First-principles data

orthorhombic Ce3Ag4Ge4 [Immm, orthorhombic] by r²SCAN -> cohesive energy 4.10 eV/atom, states at Fermi level 0.44 per eV per atom, unenhanced Sommerfeld coefficient 11.3 mJ/(mol K²), density 7.98 g/cm³
cubic TiCo4Zn [F-43m, cubic] by r²SCAN -> cohesive energy 4.30 eV/atom, states at Fermi level 1.07 per eV per atom, unenhanced Sommerfeld coefficient 15.12 mJ/(mol K²), density 7.90 g/cm³
cubic Ag3In8Ga [Pm-3m, cubic] by r²SCAN -> cohesive energy 2.60 eV/atom, states at Fermi level 0.32 per eV per atom, unenhanced Sommerfeld coefficient 9.2 mJ/(mol K²), density 7.47 g/cm³
CoPd5Cu2 [I4/mmm] by r²SCAN -> cohesive energy 4.16 eV/atom, states at Fermi level 0.57 per eV per atom, unenhanced Sommerfeld coefficient 10.72 mJ/(mol K²), density 10.79 g/cm³
La2Ni3CuAs4 [P-4m2] by r²SCAN -> cohesive energy 4.62 eV/atom, states at Fermi level 0.33 per eV per atom, unenhanced Sommerfeld coefficient 7.8 mJ/(mol K²), density 7.85 g/cm³
rhombohedral Nb7Mn6 [R-3m, rhombohedral] by r²SCAN -> cohesive energy 4.97 eV/atom, states at Fermi level 0.95 per eV per atom, unenhanced Sommerfeld coefficient 29.2 mJ/(mol K²), density 7.98 g/cm³
Gd2Re2Si2B [C2/m] by r²SCAN -> cohesive energy 6.15 eV/atom, states at Fermi level 0.49 per eV per atom, unenhanced Sommerfeld coefficient 8.12 mJ/(mol K²), density 10.09 g/cm³, formation energy with spin-orbit coupling -0.621 eV/atom
orthorhombic Cr3Rh5 [Amm2, orthorhombic] by r²SCAN -> cohesive energy 4.86 eV/atom, states at Fermi level 0.80 per eV per atom, unenhanced Sommerfeld coefficient 15.04 mJ/(mol K²), density 10.28 g/cm³